formula, symmetry, method, result
Ba₁₀Ge₇O₃, P6̄m2, r2SCAN, O-site Vzz -2.25 ×10²¹ V/m²; asymmetry parameter η of the O EFG tensor 0.79; unsigned quadrupole coupling constant (QCC) of O 1.39 MHz; highest NQR transition frequency for O 0.382 MHz
ZrTa2Ru2, Cmcm, r2SCAN, Zr-site Vzz 1.81 ×10²¹ V/m²; asymmetry parameter η of the Zr EFG tensor 0.65; unsigned quadrupole coupling constant (QCC) of Zr 7.69 MHz; highest NQR transition frequency for Zr 2.16 MHz
NaAg2AlF6, R-3, r2SCAN, Na-site Vzz 0.30 ×10²¹ V/m²; asymmetry parameter η of the Na EFG tensor 0.00; unsigned quadrupole coupling constant (QCC) of Na 0.746 MHz; highest NQR transition frequency for Na 0.373 MHz; Ag-site Vzz 4.61 ×10²¹ V/m²; asymmetry parameter η of the Ag EFG tensor 0.00
AcNa₃S₃, R3̄, r²SCAN+rVV10, Na-site Vzz -0.70 ×10²¹ V/m²; asymmetry parameter η of the Na EFG tensor 0.34; unsigned quadrupole coupling constant (QCC) of Na 1.76 MHz; highest NQR transition frequency for Na 0.897 MHz; Ac-site Vzz -0.168 ×10²¹ V/m²; asymmetry parameter η of the Ac EFG tensor 0.00
GaZr₂Sb₃, P4̄m2, r2SCAN, Zr-site Vzz 1.32 ×10²¹ V/m²; asymmetry parameter η of the Zr EFG tensor 0.07; unsigned quadrupole coupling constant (QCC) of Zr 5.62 MHz; highest NQR transition frequency for Zr 1.68 MHz; Ga-site Vzz -10.9 ×10²¹ V/m²; asymmetry parameter η of the Ga EFG tensor 0.00
Cu8Fe2O5(PO4)4, C2/m, r²SCAN+U, Fe-site Vzz -5.72 ×10²¹ V/m²; asymmetry parameter η of the Fe EFG tensor 0.93
CoY₂Si₃, P6/mmm, r2SCAN, Co-site Vzz 3.50 ×10²¹ V/m²; asymmetry parameter η of the Co EFG tensor 0.00; unsigned quadrupole coupling constant (QCC) of Co 35.5 MHz; highest NQR transition frequency for Co 7.61 MHz; Si-site Vzz -2.09 ×10²¹ V/m²; asymmetry parameter η of the Si EFG tensor 0.82
Cu₂SrSb₂O₄Se₂, I4/mmm, r²SCAN+rVV10, O-site Vzz -10.8 ×10²¹ V/m²; asymmetry parameter η of the O EFG tensor 0.98; unsigned quadrupole coupling constant (QCC) of O 6.70 MHz; highest NQR transition frequency for O 1.78 MHz; Se-site Vzz -11.6 ×10²¹ V/m²; asymmetry parameter η of the Se EFG tensor 0.00
InPt₃Ca₃, Cmcm, r2SCAN, In-site Vzz 24.6 ×10²¹ V/m²; asymmetry parameter η of the In EFG tensor 0.29; unsigned quadrupole coupling constant (QCC) of In 460 MHz; highest NQR transition frequency for In 76.1 MHz
calcium pyroborate (Ca₂B₂O₅), P1̄, r2SCAN, Ca-site Vzz 1.93 ×10²¹ V/m²; asymmetry parameter η of the Ca EFG tensor 0.09; unsigned quadrupole coupling constant (QCC) of Ca 1.91 MHz; highest NQR transition frequency for Ca 0.408 MHz; B-site Vzz 2.47 ×10²¹ V/m²; asymmetry parameter η of the B EFG tensor 0.81
copper chromium diselenide (CuCrSe₂), R3m, r2SCAN, Cu-site Vzz -3.40 ×10²¹ V/m²; asymmetry parameter η of the Cu EFG tensor 0.00; unsigned quadrupole coupling constant (QCC) of Cu 18.1 MHz; highest NQR transition frequency for Cu 9.05 MHz; Cr-site Vzz -0.024 ×10²¹ V/m²; asymmetry parameter η of the Cr EFG tensor 0.00
K4La3ScS8, R-3m, r²SCAN+rVV10, La-site Vzz 7.59 ×10²¹ V/m²; asymmetry parameter η of the La EFG tensor 0.36; unsigned quadrupole coupling constant (QCC) of La 37.8 MHz; highest NQR transition frequency for La 7.99 MHz; Sc-site Vzz 0.43 ×10²¹ V/m²; asymmetry parameter η of the Sc EFG tensor 0.00
CuSc₂, Pnma, r2SCAN, Cu-site Vzz 3.72 ×10²¹ V/m²; asymmetry parameter η of the Cu EFG tensor 0.98; unsigned quadrupole coupling constant (QCC) of Cu 19.8 MHz; highest NQR transition frequency for Cu 11.4 MHz
C₁₄H₁₄BrF₃O₂, P1̄, r²SCAN+rVV10, Br-site Vzz 73.0 ×10²¹ V/m²; asymmetry parameter η of the Br EFG tensor 0.08; unsigned quadrupole coupling constant (QCC) of Br 545 MHz; highest NQR transition frequency for Br 273 MHz
C₃₈H₂₂Br₂N₂O₆Zn, P1̄, r²SCAN+rVV10, N-site Vzz -7.34 ×10²¹ V/m²; asymmetry parameter η of the N EFG tensor 0.22; unsigned quadrupole coupling constant (QCC) of N 3.63 MHz; highest NQR transition frequency for N 2.92 MHz; Zn-site Vzz 4.59 ×10²¹ V/m²; asymmetry parameter η of the Zn EFG tensor 0.52
C19H10AuClF4NPS, P-1, r²SCAN+rVV10, N-site Vzz -8.54 ×10²¹ V/m²; unsigned quadrupole coupling constant (QCC) of N 4.22 MHz; highest NQR transition frequency for N 3.24 MHz; P-site Vzz -6.42 ×10²¹ V/m²; asymmetry parameter η of the P EFG tensor 0.68
PtRhNiV, I4̄m2, r2SCAN, V-site Vzz -0.82 ×10²¹ V/m²; unsigned quadrupole coupling constant (QCC) of V 1.03 MHz; highest NQR transition frequency for V 0.221 MHz; Ni-site Vzz -2.42 ×10²¹ V/m²; asymmetry parameter η of the Ni EFG tensor 0.20
IrLa₂Ge₃, P6/mmm, r2SCAN, Ge-site Vzz 7.66 ×10²¹ V/m²; unsigned quadrupole coupling constant (QCC) of Ge 36.3 MHz; highest NQR transition frequency for Ge 6.05 MHz
Ga₂Cu₄Y₂La, C2/m, r2SCAN, La-site Vzz -8.20 ×10²¹ V/m²; asymmetry parameter η of the La EFG tensor 0.28; unsigned quadrupole coupling constant (QCC) of La 40.8 MHz; highest NQR transition frequency for La 8.68 MHz; Y-site Vzz 2.28 ×10²¹ V/m²; asymmetry parameter η of the Y EFG tensor 0.78
MoRb₃N₃, Cmcm, r2SCAN, Mo-site Vzz 4.86 ×10²¹ V/m²; asymmetry parameter η of the Mo EFG tensor 0.51; unsigned quadrupole coupling constant (QCC) of Mo 2.58 MHz; highest NQR transition frequency for Mo 0.741 MHz
C18H13ClN2O2, P-1, r²SCAN+rVV10, Cl-site Vzz 2.13 ×10²¹ V/m²; asymmetry parameter η of the Cl EFG tensor 0.90; unsigned quadrupole coupling constant (QCC) of Cl 4.20 MHz; highest NQR transition frequency for Cl 2.37 MHz
Ga₂ZnNiY, I4̄m2, r2SCAN, Y-site Vzz 1.36 ×10²¹ V/m²; asymmetry parameter η of the Y EFG tensor 0.00; Ni-site Vzz -0.80 ×10²¹ V/m²; asymmetry parameter η of the Ni EFG tensor 0.00; unsigned quadrupole coupling constant (QCC) of Ni 3.13 MHz; highest NQR transition frequency for Ni 1.57 MHz
LaTlK₂Cl₆, P2₁/c, r²SCAN+rVV10, La-site Vzz 2.84 ×10²¹ V/m²; asymmetry parameter η of the La EFG tensor 0.14; unsigned quadrupole coupling constant (QCC) of La 14.2 MHz; highest NQR transition frequency for La 3.03 MHz
C₆H₂₄F₆N₂O₂Sn, C2/m, r²SCAN+rVV10, O-site Vzz -13.4 ×10²¹ V/m²; asymmetry parameter η of the O EFG tensor 0.80; unsigned quadrupole coupling constant (QCC) of O 8.27 MHz; highest NQR transition frequency for O 2.26 MHz